## AlSe [P6_3mc], two-dimensional structure, number of layers: 1
BLYP+D3(BJ) results
cleavage energy: 0.55 J m⁻²

## Zr2MoCu, slab model of the (110) surface, with a thickness of about 7 Å
vdW-DF3-opt2 results
work function Φ: 4.45 eV

## MnPt7N16 [R-3]
r2SCAN results
shear modulus: 195 GPa
Young's modulus (Y): 482 GPa

## SrMo2O4(AsO4)2 [P21/c], electrons
r²SCAN+SOC results
Seebeck coefficient S at T = 600 K and doping concentration 1e+18 cm⁻³: -768 μV/K
Seebeck coefficient S at T = 600 K and doping concentration 1e+19 cm⁻³: -569 μV/K
Seebeck coefficient S at T = 600 K and doping concentration 1e+20 cm⁻³: -372 μV/K
Seebeck coefficient S at T = 600 K and doping concentration 1e+21 cm⁻³: -181 μV/K

## PdS2O7 [P21/c]
r2SCAN results
formation enthalpy: -1.06 eV per atom

## Ba8Bi3Sb2 [Cmmm]
r²SCAN+rVV10 results
Ba–Sb nearest-neighbor distance: 3.48 Å
Ba–Bi nearest-neighbor distance: 3.50 Å

## Cu4Au4Ga [I4/mmm]
r2SCAN results
Cu 3d partial density of states at the Fermi level per eV per Cu atom: 0.11
Au 5d partial density of states at the Fermi level per eV per Au atom: 0.089
Ga 4s partial density of states at the Fermi level per eV per Ga atom: 0.15
Ga 4p partial density of states at the Fermi level per eV per Ga atom: 0.43

## Ba3SrMo4O16 [P1]
r²SCAN shifted to the HSE06 gap results
threshold energy for direct absorption of 1 per micrometer: 5.63 eV
calculated absorption onset energy minus bandgap: 0.14 eV
threshold energy for direct absorption of 10 per micrometer: 5.76 eV
absorption coefficient at 589 nm from direct transitions: 0.00 per μm
limiting efficiency of a 0.5-micrometre-thick solar cell based on the direct absorption spectrum: 0.0 %